formula & method & remark & density d [g/cc] \\
\hline
amorphous Hf31Ti27Zr27Y15 oxide & r2SCAN+rVV10 & a learned potential made the glass & 6.40 \\